## intermetallic ZrTiMoPt (space group F4̄3m)
DFT-r2SCAN results
reflectance (450 nm): 65 %
reflectance (550 nm): 56 %
reflectance (633 nm): 57 %
reflectance (650 nm): 58 %

## CdSiAsP (space group I212121)
DFT-r2SCAN results
mean on site force constant (Cd): 92 N/m
mean on site force constant (Si): 218 N/m
mean on site force constant (As): 179 N/m
mean on site force constant (P): 180 N/m

## Ti₅VCrSb (titanium vanadium chromium antimonide) (space group Pmm2), double counting: fixed, bands: pbesol, kelvin: 600
PBEsol+DMFT at 600 K with a fixed double counting results
magnetic ions' share of the states at the poorer edge of the gap by DMFT, taken as 0 if there is no gap or a wide band sets it: 0.00 %

## C₁₉H₁₅NO₂S (space group P1̄)
r2SCAN+rVV10 shifted to the HSE06 gap results
onset of direct absorption at 1 per μm: 2.98 eV
calculated onset above band gap: 0.05 eV
onset of direct absorption at 10 per μm: 3.35 eV
direct absorption at 589 nm: 0.00 per μm
efficiency of an ideal solar cell 0.5 μm thick by direct absorption: 4.8 %